DFT results

We ran r²SCAN-L on hexagonal NpP in P-6m2 and found that its volume of the unit cell is 46.52 Å³ and its number of formula units Z is 1.

When full-Heusler AlFeCo$_2$ is calculated with AM05, the volume of the unit cell (Z = 4) is 177.5 Å³ and the volume per atom is 11.09 Å³.

When Mo3VS2Te6 in Pmm2 is calculated with rev-vdW-DF2, the volume of the unit cell (Z = 1) is 284.4 Å³.

When orthorhombic CrGdCsS$_3$ in Cmcm is calculated with r²SCAN+rVV10, the volume of the unit cell (Z = 4) is 657.4 Å³.

When trigonal ordered CuAl$_{0.5}$Ga$_{0.5}$O$_2$ in P-3m1 is calculated with GGA-PBE, the volume of the unit cell is 86.53 Å³ and the number of atoms in the cell is 8.

We ran r2SCAN meta-GGA on tetragonal Pd$_4$Sr$_2$Si$_3$ in I-4m2 and found that its volume of the unit cell is 361.4 Å³, its number of atoms in the cell is 18 and its volume per atom is 20.08 Å³.

When rhombohedral TaScC$_2$ in R-3m is calculated with r2SCAN meta-GGA, the volume of the unit cell (hexagonal axes) is 140.4 Å³ and the number of atoms in the cell is 12.

When cubic In$_2$CdS$_4$ is calculated with RPBE, the volume of the unit cell is 1382 Å³ and the number of formula units Z is 8.

We ran vdW-DF3-opt1 on rhombohedral W$_2$O$_3$ in R-3c and found that its volume of the unit cell (hexagonal axes) is 317.0 Å³ and its number of atoms in the cell is 30.

We ran GGA-PBEsol on rock-salt NbC and found that its volume of the unit cell (8 atoms) is 87.82 Å³.

We ran r2SCAN meta-GGA on rhombohedral ThY$_2$Ge$_4$Si$_8$O$_4$ in R-3m and found that its volume of the unit cell (hexagonal axes) is 1074 Å³ and its number of atoms in the cell is 57.

When TlAsSe2 in No. 14 is calculated with vdW-DF-cx, the volume of the unit cell is 1695 Å³ and the number of formula units Z is 16.

When Pb2CdTeO6 in C2/c is calculated with r2SCAN meta-GGA, the volume of the unit cell (40 atoms) is 564.4 Å³.

We ran r2SCAN meta-GGA on cubic V$_2$TiO$_7$ in Pa-3 and found that its volume of the unit cell is 628.8 Å³ and its number of formula units Z is 4.

We ran r²SCAN+U+rVV10 on monoclinic Mn$_5$GeBr$_{12}$ in C2/m and found that its volume of the unit cell (36 atoms) is 983.2 Å³ and its volume per atom is 27.31 Å³.

When hexagonal InHF$_2$ in P6$_3$/mmc is calculated with HSE06 hybrid DFT, the volume of the unit cell is 158.3 Å³ and the number of atoms in the cell is 8.

When triclinic Sn$_{15}$FeBi$_{16}$O$_{56}$ in P-1 is calculated with r2SCAN meta-GGA, the volume of the unit cell is 1209 Å³, the number of atoms in the cell is 88 and the volume per atom is 13.74 Å³.

We ran r2SCAN meta-GGA on rhombohedral Al$_3$In$_4$N$_2$Sb$_5$ in R3m and found that its volume of the unit cell (hexagonal axes) is 1119 Å³ and its number of formula units Z is 3.

We ran r2SCAN meta-GGA on CoNi3H in Pm-3m and found that its volume of the unit cell (5 atoms) is 44.90 Å³.

We ran GGA-PBEsol on orthorhombic ScHfSiGe in Pmn2$_1$ and found that its volume of the unit cell is 140.7 Å³, its number of formula units Z is 2 and its volume per atom is 17.58 Å³.

When orthorhombic Co$_2$TaB$_2$ in Fmmm is calculated with HSE06 hybrid DFT, the volume of the unit cell (20 atoms) is 187.8 Å³.

When rhombohedral GaPd$_2$Ba in R-3m is calculated with PET-OMat-S (machine-learned potential), the volume of the unit cell (hexagonal axes, 12 atoms) is 292.8 Å³ and the volume per atom is 24.40 Å³.

We ran r²SCAN+U on NaMnAsO4 in Pc and found that its volume of the unit cell is 223.7 Å³ and its number of formula units Z is 2.

We ran r2SCAN meta-GGA on rhombohedral NaZnC$_2$O$_6$ in R-3 and found that its volume of the unit cell (hexagonal axes) is 318.9 Å³ and its number of formula units Z is 3.

When cristobalite-like GeSe$_2$ in I-42d is calculated with r²SCAN+rVV10, the volume of the unit cell is 323.5 Å³ and the number of formula units Z is 4.

We ran r²SCAN+rVV10 on KTlSiSe3 in C2/m and found that its volume of the unit cell (Z = 4) is 707.5 Å³ and its volume per atom is 29.48 Å³.

When orthorhombic PbK$_2$I$_4$ in Imma is calculated with HSE06 hybrid DFT, the volume of the unit cell is 1235 Å³ and the number of formula units Z is 4.

When triclinic C$_{14}$H$_{14}$N$_2$O$_3$ in P-1 is calculated with r²SCAN+rVV10, the volume of the unit cell is 567.6 Å³, the number of formula units Z is 2 and the volume per atom is 8.600 Å³.

We ran HSE06 hybrid DFT on tetragonal AuMg$_5$ in P4/mmm and found that its volume of the unit cell (Z = 1) is 128.2 Å³.

We ran GGA-PBE on cubic Mg$_2$Si in Fm-3m and found that its volume of the unit cell is 257.2 Å³ and its number of formula units Z is 4.

We ran GGA-PBEsol on MnFeCoPt in Pmm2 and found that its volume of the unit cell is 48.28 Å³ and its number of formula units Z is 1.

We ran r²SCAN+rVV10 on tetragonal W$_{10}$Na$_3$Si$_{16}$ in I4/mmm and found that its volume of the unit cell (58 atoms) is 885.1 Å³.